Calculated properties

Within r2SCAN+rVV10, Sr3As2 (Pnma, orthorhombic) is found to have a formation energy of -1.36 eV/atom. Experiment gives Sr3As2 (phase not stated) a formation enthalpy of -147.3 kcal/mol (298 K). The (101) surface of DyNi2Ge2 (I4/mmm, tetragonal) (top layer Dy, then Ni and, on the other side, top layer Ni, then Ge) was studied in DFT (r2SCAN), where its mean surface energy equals 1.65 J/m² and its mean tensile surface stress averaged over directions equals 0.7 N/m. CaBPO5 (P3121, trigonal) was studied in DFT (r2SCAN) (remark: signs depend on the cell's orientation), where its second-harmonic coefficient (d11) equals 0.22 pm/V. Within hybrid DFT (HSE06), kyawthuite (BiSbO4) (remark: the highest polar mode's) is found to have a TO phonon at Γ of 720 cm⁻¹. V14MoAl (P4/mmm) was studied in DFT (r2SCAN), where its hydrostatic bulk modulus equals 140 GPa. Pb3CdS2Se2 (R3m, rhombohedral) was studied in hybrid DFT (HSE06), where its lowest optical phonon at the zone centre (negative if imaginary) equals 35.73 cm⁻¹. Within DFT (r2SCAN), Hf2ZrZn3 (P4/mmm, tetragonal) is found to have an electrons per atom (filled shells, Hf 5d) of 3.6, a band centre from the Fermi level (filled shells, Hf 5d) of -1.99 eV, an electrons per atom (filled shells, Zr 4d) of 3.5, a band centre from the Fermi level (filled shells, Zr 4d) of -1.72 eV, an electrons per atom (filled shells, Zn 3d) of 9.9 and a band centre from the Fermi level (filled shells, Zn 3d) of -7.40 eV. Ti2VO4 (Fdd2, orthorhombic) (300 K) was studied in r2SCAN+U, where its frequency below which heat is carried (50%) equals 88 cm-1 and its frequency below which heat is carried (90%) equals 236 cm-1.